formula & symmetry & functional & remark & result \\
\hline
KLaNiN2 & Cmce & r²SCAN & - & site magnetic moment (max.) 1.07 Bohr magnetons; magnetization 0.00 T; energy of the lowest non-ferromagnetic order relative to the ferromagnetic state -33 meV per magnetic atom \\
Ni₄Ir intermetallic & I4/m & r²SCAN & - & site magnetic moment (max.) 0.82 Bohr magnetons; magnetization 0.78 T; abs(P(EF)) 70 %; energy of the lowest non-ferromagnetic order relative to the ferromagnetic state 44 meV per magnetic atom \\
AuCu3-type YbPd₃ & - & r²SCAN & the magnetic order is undecided & site magnetic moment (max.) 0.61 Bohr magnetons; magnetization 0.11 T; abs(P(EF)) 64 %; energy of the lowest non-ferromagnetic order relative to the ferromagnetic state -3 meV per magnetic atom \\
CaMn(PO4)2 & C2/m & r²SCAN+U & - & site magnetic moment (max.) 2.55 Bohr magnetons; magnetization 0.00 T; energy of the lowest non-ferromagnetic order relative to the ferromagnetic state -5 meV per magnetic atom \\
scandium molybdenum oxide ScMoO₃ & P-1 & r²SCAN & - & site magnetic moment (max.) 1.14 Bohr magnetons; magnetization 0.00 T; energy of the lowest non-ferromagnetic order relative to the ferromagnetic state -362 meV per magnetic atom \\